First-principles data

[MACE-MPA-0 (machine-learned potential)] monoclinic Mg₇Zn₂Al₂ (No. 12): unit cell volume (Z = 2) = 442.4 Å³, volume per atom = 20.11 Å³